First-principles data

Within DFT (r2SCAN), rhombohedral PtZnLa2O6 (space group R-3, no. 148) is found to have a cohesive energy including spin-orbit coupling of 5.59 eV/atom.

rhombohedral IrLa2Rb2O7 (space group R-3c, no. 167) was studied in DFT (r2SCAN), where its cohesive energy including spin-orbit coupling equals 5.27 eV/atom.

Within DFT (r2SCAN), monoclinic WMg2CuO6 (space group P2_1/c, no. 14) is found to have a cohesive energy including spin-orbit coupling of 5.44 eV/atom.

Within DFT (r2SCAN), TaNi14Si (space group P4/mmm) is found to have a cohesive energy including spin-orbit coupling of 4.89 eV/atom.

Within DFT (r2SCAN), CaTiIr (space group P4/nmm) is found to have a cohesive energy including spin-orbit coupling of 5.01 eV/atom.